scheelite SrWO₄ by r2SCAN meta-GGA => ωLO,max 904 cm-1